Computed values

P63/mmc V2GaC(0001) on Pnma Ni2Ge(001)
functional: r2SCAN+rVV10
work of separation: 4.84 J/m²
shortest distance across: 2.36 Å
contact potential: 0.128 eV

Sn4As3 on top of Si (111)
functional: r2SCAN with HSE06 band edges
remark: this method failed its lab check
electron barrier: 0.17 eV
hole barrier: 0.95 eV